First-principles data

B<sub>2</sub>S<sub>2</sub>O<sub>9</sub> [#5] (+0.5% equibiaxial strain in (001)) was studied in HSE06+D3, where its CBM effective mass equals 0.60 m_e.
Within r²SCAN+rVV10, CsPmMgTe<sub>3</sub> [#11] is found to have a CBM effective mass of 0.56 m_e.
ZnSb2O6 [P-31m] was studied in r2SCAN, where its CBM effective mass equals 0.26 m_e.
C<sub>20</sub>H<sub>19</sub>NO<sub>4</sub> [#2] (under biaxial strain of -3.6% in the (010) plane, other dimensions fixed) was studied in rVV10 (remark: doubtful), where its CBM effective mass equals 5.44 m_e.
Ga2TeSe4 [I4/m] (-1% uniaxial strain along [001]) was studied in LDA, where its CBM effective mass equals 0.23 m_e.
TlPbPS<sub>4</sub> [#62] was studied in r²SCAN+rVV10, where its CBM effective mass equals 0.54 m_e.
Within PBEsol, K<sub>2</sub>ZrPoO<sub>6</sub> [#225] is found to have a CBM effective mass of 0.33 m_e.
BaYCuSeS<sub>2</sub> [#63] was studied in r2SCAN, where its CBM effective mass equals 0.66 m_e.
LiAgCu2Cl4 [I-42m] was studied in r2SCAN, where its CBM effective mass equals 0.38 m_e.
Within r²SCAN+rVV10, CsRb<sub>4</sub>P<sub>4</sub> [#12] is found to have a CBM effective mass of 0.87 m_e.
MgVPO<sub>6</sub> [#8] was studied in HSE06, where its CBM effective mass equals 2.35 m_e.
Within r²SCAN+D3(BJ), C<sub>18</sub>H<sub>12</sub>F<sub>4</sub> [#2] (-1% strain applied along the [010] axis) (remark: doubtful) is found to have a CBM effective mass of 2.03 m_e.
KPuO2 [R-3m] was studied in r2SCAN, where its CBM effective mass equals 7.40 m_e.
NaAg<sub>2</sub>CuCl<sub>6</sub> [#1] was studied in r2SCAN, where its CBM effective mass equals 2.70 m_e.
Au<sub>2</sub>Ga<sub>2</sub>Se<sub>3</sub>S [#5] was studied in r2SCAN, where its CBM effective mass equals 0.38 m_e.
C20H20Cl2N2O4 [P-1] was studied in r²SCAN+rVV10, where its CBM effective mass equals 48.00 m_e.